First-principles data

Task: estimate the r2SCAN with HSE06 band edges result for P on S's site in PtS (P42/m) (in the growth that favours it most).
Answer: ΔE_f(q = 0) with the Fermi energy at the VBM 1.32 eV and ΔE_f(q = -1) with the Fermi energy at the VBM 1.38 eV